Computed values

compound  space group  case  method  substitutional energy [eV]
Li4Ca3Si2N6  C2/m  C substituting for N (4-fold site), 1 in 12  r²SCAN  3.40
Hf4PdGa  P4/mcc  Ni_Pd defect, sublattice concentration 1/4  r²SCAN  0.48